When La2AuAl in P21/m is calculated with r2SCAN, the electrons per atom (filled shells, La 5d) is 2.2, the band centre from the Fermi level (filled shells, La 5d) is -1.58 eV, the electrons per atom (filled shells, La 4f) is 0.1, the band centre from the Fermi level (filled shells, La 4f) is -1.44 eV, the electrons per atom (filled shells, Au 5d) is 9.5 and the band centre from the Fermi level (filled shells, Au 5d) is -5.17 eV.